We ran r2SCAN on Mo3Al8 (C2/m) and found that its resistivity × MFP, worst axis is 656 ×10⁻¹⁶ Ω m².